Computed values

| crystal | symmetry | case | theory | remark | result |
|---|---|---|---|---|---|
| Zn-doped Ag3Sn (Zn on 7/18 Ag sites) | - | - | r²SCAN | it fails the test of stability | volume change on formation from the elements -0.952 %; formation enthalpy 0.0537 eV/atom; energy relative to competing phases 0.076 eV/atom |
| Mn4CrTe8 | C2/m | - | r²SCAN+rVV10 | - | hull distance 10 meV per atom; cohesive energy per atom 3.34 eV per atom; density of states at the Fermi level 0.34 per eV per atom; γ_band 10.5 mJ/(mol K²); ρ 6.44 g/cm³; spin-orbit-corrected formation energy per atom -0.446 eV per atom |
| In3Sn3Se8 | R-3m | - | r²SCAN+rVV10 | - | hull distance 108 meV per atom; cohesive energy per atom 3.33 eV per atom; density of states at the Fermi level 0.48 per eV per atom; γ_band 16.0 mJ/(mol K²); ρ 5.56 g/cm³; spin-orbit-corrected formation energy per atom -0.466 eV per atom |
| Pd2Ni3In2 | C2/m | - | PBEsol+DMFT | - | coefficient of the T-linear term in the electronic heat capacity 18.627 mJ/(mol K²) |
| SrAg3In4 | P4/mmm | - | r²SCAN | - | hull distance 52 meV per atom; cohesive energy per atom 2.73 eV per atom; density of states at the Fermi level 0.40 per eV per atom; γ_band 7.60 mJ/(mol K²); ρ 7.27 g/cm³ |
| Ba4Zn3Ga | Pmm2 | - | r²SCAN | - | hull distance 3 meV per atom; cohesive energy per atom 2.19 eV per atom; density of states at the Fermi level 0.65 per eV per atom; γ_band 12.16 mJ/(mol K²); ρ 4.89 g/cm³ |
| ScMgPt2Al2 | P-3m1 | - | r²SCAN | - | hull distance 65 meV per atom; cohesive energy per atom 5.06 eV per atom; density of states at the Fermi level 0.44 per eV per atom; γ_band 6.24 mJ/(mol K²); ρ 8.55 g/cm³; spin-orbit-corrected formation energy per atom -0.999 eV per atom |
| Hf3AuGa3 | C2/m | - | r²SCAN | - | hull distance 36 meV per atom; cohesive energy per atom 4.99 eV per atom; density of states at the Fermi level 0.60 per eV per atom; γ_band 9.87 mJ/(mol K²); ρ 12.21 g/cm³; spin-orbit-corrected formation energy per atom -0.569 eV per atom |
| Ti3InN | Pm-3m | - | PBEsol+DMFT | - | coefficient of the T-linear term in the electronic heat capacity 14.590 mJ/(mol K²) |
| Ti2Al6Si | C2/m | - | r²SCAN | - | hull distance 92 meV per atom; cohesive energy per atom 4.25 eV per atom; density of states at the Fermi level 0.48 per eV per atom; γ_band 10.17 mJ/(mol K²); ρ 3.39 g/cm³ |
| WMoCr | - | (100)-oriented slab, approximately 9 Å thick, indexed in the ordered unit cell, with V on the outermost Cr sites | PBEsol+DMFT | - | coefficient of the T-linear term in the electronic heat capacity 10.104 mJ/(mol K²) |
| Ca6Se3F8 | Pmm2 | - | a learned potential, harmonic, at constant volume, without any electrons' part, on a structure that the potential relaxed and DFT didn't | - | harmonic heat capacity at 298 K by a learned potential 381 J/(mol K) |
| Ce3Th3O11 | Pm | - | r²SCAN+U | - | density of states at the Fermi level 0.59 per eV per atom; γ_band 23.8 mJ/(mol K²); ρ 8.25 g/cm³; total DOS at the Fermi energy calculated with SOC 0.59 per eV per atom |
| ZrTiMnRu | F-43m | - | PBEsol+DMFT | - | coefficient of the T-linear term in the electronic heat capacity 15.248 mJ/(mol K²) |
| Mn2B3 | P63/mmc | - | PBEsol+DMFT | - | coefficient of the T-linear term in the electronic heat capacity 8.660 mJ/(mol K²) |
| Rb3Np2S7 | Cmmm | - | r²SCAN+rVV10 | - | hull distance 133 meV per atom; cohesive energy per atom 4.24 eV per atom; density of states at the Fermi level 0.16 per eV per atom; γ_band 4.4 mJ/(mol K²); ρ 4.73 g/cm³; spin-orbit-corrected formation energy per atom -1.440 eV per atom |
| RhIrPt2 | I-4m2 | - | r²SCAN | - | hull distance 42 meV per atom; cohesive energy per atom 5.96 eV per atom; density of states at the Fermi level 1.24 per eV per atom; γ_band 11.72 mJ/(mol K²); ρ 19.49 g/cm³; spin-orbit-corrected formation energy per atom 0.010 eV per atom |
| lithium sodalite (Li4Al3Si3O12Cl) | - | - | r²SCAN | - | constant-volume heat capacity (Cv, 50 K) 39 J/(mol K); constant-volume heat capacity (Cv, 100 K) 131 J/(mol K); constant-volume heat capacity (Cv, 200 K) 281 J/(mol K); constant-volume heat capacity (Cv, 298 K) 375 J/(mol K); constant-volume heat capacity (Cv, 600 K) 501 J/(mol K); constant-volume heat capacity (Cv, 1000 K) 545 J/(mol K) |
| LaNi4Sb2 | R-3m | - | PBEsol+DMFT | - | coefficient of the T-linear term in the electronic heat capacity 17.507 mJ/(mol K²) |
| Cs9Tl4O3 | I23 | - | r²SCAN | - | hull distance 12 meV per atom; cohesive energy per atom 2.15 eV per atom; density of states at the Fermi level 0.36 per eV per atom; γ_band 13.4 mJ/(mol K²); ρ 5.54 g/cm³; spin-orbit-corrected formation energy per atom -0.753 eV per atom |
| PaCu4Al2 | I4/mmm | - | r²SCAN | - | hull distance 22 meV per atom; cohesive energy per atom 4.40 eV per atom; density of states at the Fermi level 0.51 per eV per atom; γ_band 8.40 mJ/(mol K²); ρ 8.69 g/cm³; spin-orbit-corrected formation energy per atom -0.256 eV per atom |
| Zr6Co7Al16 | Fm-3m | - | r²SCAN | - | lattice vibrational entropy at 50 K 29 J/(mol K); lattice vibrational entropy at 100 K 160 J/(mol K); lattice vibrational entropy at 200 K 464 J/(mol K); lattice vibrational entropy at 298 K 705 J/(mol K); lattice vibrational entropy at 600 K 1174 J/(mol K); lattice vibrational entropy at 1000 K 1537 J/(mol K) |
| BaNd2In2O7 | P42/mnm | - | r²SCAN | - | constant-volume heat capacity (Cv, 50 K) 55 J/(mol K); constant-volume heat capacity (Cv, 100 K) 131 J/(mol K); constant-volume heat capacity (Cv, 200 K) 215 J/(mol K); constant-volume heat capacity (Cv, 298 K) 252 J/(mol K); constant-volume heat capacity (Cv, 600 K) 286 J/(mol K); constant-volume heat capacity (Cv, 1000 K) 294 J/(mol K) |
| Ag4O3 | C2/c | - | r²SCAN | - | hull distance 17 meV per atom; cohesive energy per atom 2.99 eV per atom; density of states at the Fermi level 0.20 per eV per atom; γ_band 3.36 mJ/(mol K²); ρ 7.09 g/cm³ |